DFT results

BaO (100) (Fm-3m)/Ba₃In₂O₆ (001) (I4/mmm) stack | r2SCAN+rVV10 | W_sep 0.520 J m⁻² | minimum interfacial distance 2.53 Å | potential step due to the interface dipole -0.277 eV